With r2SCAN+U+rVV10, we obtain for Co(N2H5)2(SO4)2 in P-1 (remark: One compound that might be among its lowest competing phases, Co9S8 (structure by analogy, space group C222, with 34 atoms in its primitive cell), went uncalculated, so the energy above the hull may be too low) an E above hull of 87 meV per atom.
With r2SCAN meta-GGA, we obtain for TiFe2Pt8 in C2/m a calculated electronic band gap E_g with SOC included of 0.00 eV.
Calculations on Sr2ZnAl2 in C2/m with r2SCAN meta-GGA yield an ε″ (interband, 0.5 eV) of 53, an ε″ (interband, 0.75 eV) of 31, an ε″ (interband, 1 eV) of 27, an ε″ (interband, 1.25 eV) of 26, an ε″ (interband, 1.5 eV) of 23 and an ε″ (interband, 2 eV) of 15.
With r2SCAN shifted to the HSE06 gap, we obtain for Na3Ag5F8 in R-3m a n_o(589 nm) of 1.73 and an index of refraction for c-polarized light (589 nm) of 1.72.
Calculations on LaMg2Zn3 in P6/mmm with r2SCAN meta-GGA yield a Bader partial charge averaged over La sites of 1.20 e, a Bader partial charge averaged over Mg sites of 1.44 e and a Bader partial charge averaged over Zn sites of -1.36 e.
With r2SCAN meta-GGA, we obtain for Hf4Fe3Pd in Pmmm a palladium site moment of 0.07 μ_B.
With r2SCAN+rVV10, we obtain for AgPbOBr in P4/nmm (at a pressure of 4 GPa) a lattice constant a of 3.858 Å, a lattice parameter c of 12.12 Å, a volumetric mass density of 7.569 g/cc, a mean nearest-neighbour distance of 2.508 Å, a minimum first-shell distance around O of 2.282 Å and a distance from O to its farthest first-shell neighbor of 2.282 Å.
With r2SCAN+rVV10 with HSE06 band edges, we obtain for CaF2-type NiSi2(110)/tetragonal ZnSiAs2(110) (remark: this method failed a lab check: a barrier's change between two metals on one substrate) a Schottky barrier to the conduction band of 0.98 eV and a Schottky barrier to the valence band of 0.71 eV.
With r2SCAN with HSE06 band edges, we obtain for interstitial O in (H3O)LiSO4 in Pna21 (in the growth that favours it most) a formation energy in the +2 charge state with the Fermi level at the valence band maximum of 1.27 eV, a formation energy in the +1 charge state with the Fermi level at the valence band maximum of 1.54 eV, a formation energy in the 0 charge state with the Fermi level at the valence band maximum of 3.49 eV, a formation energy in the -1 charge state with the Fermi level at the valence band maximum of 5.68 eV and a formation energy in the -2 charge state with the Fermi level at the valence band maximum of 10.23 eV.
Calculations on Ti3Ta2Nb7 in Immm with r2SCAN meta-GGA yield a Bader partial charge averaged over Ti sites of 0.91 e, a Bader partial charge averaged over Ta sites of -0.58 e and a Bader partial charge averaged over Nb sites of -0.22 e.
With r2SCAN meta-GGA, we obtain for Y6GeTe2S3 in C2/m an Y 4d projected DOS at the Fermi level (states/eV per Y atom) of 0.60, a Ge 4s projected DOS at the Fermi level (states/eV per Ge atom) of 0.005, a Ge 4p projected DOS at the Fermi level (states/eV per Ge atom) of 0.11, a Te 5s projected DOS at the Fermi level (states/eV per Te atom) of 0.003, a Te 5p projected DOS at the Fermi level (states/eV per Te atom) of 0.074 and a S 3p projected DOS at the Fermi level (states/eV per S atom) of 0.047.
Calculations on SrAu2In6 in P4/mmm with r2SCAN meta-GGA yield an ε″ (interband, 3 eV) of 7.6 and an ε″ (interband, 5 eV) of 2.3.
With r2SCAN meta-GGA, we obtain for Rh5Zn4In in P4/mmm a bulk modulus B of 191 GPa.
Calculations on Rh5Sn in C2/m with r2SCAN meta-GGA yield an ε″ (interband, 0.5 eV) of 174, an ε″ (interband, 0.75 eV) of 103, an ε″ (interband, 1 eV) of 78, an ε″ (interband, 1.25 eV) of 55, an ε″ (interband, 1.5 eV) of 44 and an ε″ (interband, 2 eV) of 27.
Calculations on C19H17ClO in P2_1 with HSE06 hybrid DFT yield a calculated minimum direct band gap of 4.12 eV and a calculated electronic band gap E_g with SOC included of 4.12 eV.
With r2SCAN+rVV10, we obtain for hexagonal Ti3Se4(10-10) on fcc Cu(110) a work of separation of 1.69 J/m2, a closest atomic contact across the interface of 2.53 Å and a Φ(film) − Φ(substrate) of -0.896 eV.